Simulation summary

At the SevenNet-l3i5 (machine-learned potential) level, antiperovskite Mn4N (space group Pm-3m) shows a volume of the conventional unit cell of 52.46 Å³ and a number of formula units Z of 1.